DFT results

compound, symmetry, method, result
TaVSi2, P2/m, PET-OMAD-S (machine-learned potential), volume of the conventional unit cell (4 atoms) 56.33 Å³
platinum nickel tin silicide Pt5NiSnSi2, I-4m2, PET-OMat-S (machine-learned potential), volume of the conventional unit cell (Z = 2) 300.1 Å³
HfCu4Zn4, I4/mmm, DFT-PBEsol, volume of the conventional unit cell 244.0 Å³; number of atoms in the cell 18; volume per atom 13.55 Å³
rubidium tin bromide RbSn2Br5, I4/mcm, AM05, volume of the conventional unit cell (Z = 4) 1080 Å³
cesium tantalum telluride Cs3TaTe4, Pnma, r2SCAN+rVV10, volume of the conventional unit cell 1466 Å³; number of atoms in the cell 32
nickel palladium oxide Ni3PdO6, R3, r2SCAN+U, "volume of the conventional unit cell (hexagonal axes, 30 atoms) 290.7 Å³; volume per atom 9.690 Å³"
C8H16Br2CuN8O2, P2_1/c, r2SCAN+rVV10, volume of the conventional unit cell (74 atoms) 760.7 Å³; volume per atom 10.28 Å³
SrZnOSe, P63mc, DFT-r2SCAN, volume of the conventional unit cell 165.3 Å³; number of atoms in the cell 8